GaCl₂Br in No. 12, at 6 gigapascals by LDA → volume per atom 22.4 Å³ per atom
Al₄NiGd₂Si₂ in No. 139 by PBEsol → volume per atom 17.8 Å³ per atom
RhScNiO₅ in No. 158 by r2SCAN+U → volume per atom 10.5 Å³ per atom
GeH₃Cl (chlorogermane) in No. 36, -2% equibiaxial strain in (001) by rVV10 → volume per atom 15.2 Å³ per atom